* Rh3Ga2Al2 intermetallic (R-3m, no. 166): DFT (r2SCAN) electrons per atom (filled shells, Al 3p) 1.9, band centre from the Fermi level (filled shells, Al 3p) -4.17 eV
* La2YRh4Sb3 (P-4m2): DFT (r2SCAN) electrons per atom (filled shells, Rh 4d) 8.5, band centre from the Fermi level (filled shells, Rh 4d) -2.53 eV, electrons per atom (filled shells, Sb 5s) 1.5, band centre from the Fermi level (filled shells, Sb 5s) -10.20 eV, electrons per atom (filled shells, Sb 5p) 3.4, band centre from the Fermi level (filled shells, Sb 5p) -3.69 eV